Simulation summary

According to r2SCAN+rVV10, MgInTe<sub>2</sub> (R-3m) has a unit-cell volume (hexagonal axes, Z = 6) of 858.7 Å³. According to PET-MAD-S 1.6 (machine-learned potential), NaInS<sub>2</sub> (R3m) has a unit-cell volume (hexagonal axes, Z = 3) of 256.8 Å³. At the r2SCAN+rVV10 level, Sr5Ti4NbN10 (P4/n) shows a unit-cell volume (Z = 2) of 584.4 Å³. At the PET-MAD-S 1.6 (machine-learned potential) level, Mo<sub>2</sub>N (P-31m) shows a unit-cell volume (9 atoms) of 109.1 Å³ and a volume per atom of 12.12 Å³. According to r²SCAN, LaMgSi<sub>2</sub> (I4<sub>1</sub>/amd) has a unit-cell volume (Z = 8) of 693.1 Å³ and a volume per atom of 21.66 Å³. At the PET-MAD-S 1.6+D3(BJ) (machine-learned potential) level, InGaSe<sub>2</sub> (R3m) shows a unit-cell volume (hexagonal axes) of 321.0 Å³ and a number of formula units Z of 3. At the r2SCAN+rVV10 level, RbV2HSe2 (P4/mmm) shows a unit-cell volume (6 atoms) of 117.8 Å³ and a volume per atom of 19.63 Å³. At the r²SCAN level, Mg<sub>2</sub>SiSeS<sub>3</sub> (P1) shows a unit-cell volume of 161.8 Å³, a number of atoms in the cell of 7 and a volume per atom of 23.12 Å³.